Simulation summary

- PbGeP$_2$ in I-42d: HSEsol cell volume (Z = 4) 366.4 Å³